Calculated properties

r2SCAN run on V3Si on GaAs(001) finished: interfacial energy γ = 0.602 J m-2
PBEsol+DMFT run on K2MnF4 in I4/mmm finished: largest persistent d-electron local moment in the paramagnet = 4.909 μ_B, maximum equal-time d-shell moment = 4.918 μ_B
r2SCAN+rVV10 run on Cr2IrSe5 (chromium iridium selenide) in C2/m finished: cell volume per atom = 19.9 A^3/atom
r2SCAN run on Ba3Rh2IrO9 (barium rhodium iridium oxide) in R-3m finished: magnetic transition temperature (MFA) = 57 K, Curie–Weiss θ = 57 K, magnon bandwidth = 190 meV
r2SCAN run on CsICl6 in R-3m, neutral Li interstitial, 32-atom cell (remark: doubtful: the cell's symmetry or starting geometry may have kept it from a lower structure) finished: maximum displacement of a host atom from its unrelaxed position = 0.236 Å
r2SCAN+rVV10 with HSE06 band edges run on wolframite indium niobate (110) on a cubic indium arsenide (110) substrate finished: valence-band edge of InNbO4 above that of InAs = -2.86 eV, conduction-band edge of InNbO4 above that of InAs = 1.72 eV
r2SCAN run on SrMgF4 in I41/a finished: static εr = 10.3
r2SCAN+rVV10 run on SrHgGeSe4 in Ama2 finished: Ge quadrupolar coupling constant CQ (absolute value) = 13.3 MHz, frequency of the uppermost Ge NQR line = 2.10 MHz